Computed values

r2SCAN+rVV10 run on Hg5S4Cl2 (Cm, no. 8) finished: hull distance = 104 meV atom⁻¹, atomisation energy per atom = 2.04 eV/atom, density = 6.86 g/cm3, ΔEf with SOC = -0.346 eV/atom
DD-RSH-CAM run on zinc-blende ZnSe (F-43m), Hf on Zn's site finished: emission linewidth at 300 K for hole capture by the +1 charge state = 0.32 eV